## amorphous Hf<sub>70</sub>Cu<sub>30</sub>
r2SCAN meta-GGA results
remark: a learned potential made the glass; this method failed its lab check
total thermal conductivity at 300 K: 4.47 W/(m K)
electronic thermal conductivity at 300 K: 4.03 W/(m K)
vibrational thermal conductivity at 300 K: 0.45 W/(m K)